crystal & space group & theory & remark & result \\
\hline
Sr6InRu2O12 & C2/m & r2SCAN meta-GGA & - & Ru quadrupolar coupling magnitude 52.8 MHz; highest nuclear quadrupole resonance frequency of ruthenium 15.1 MHz \\
CdI2-type nickel(IV) oxide & - & LDA+U & doubtful: it relaxed to a cell whose proportions differ from the given one's by over 8% & computed E_g 1.09 eV \\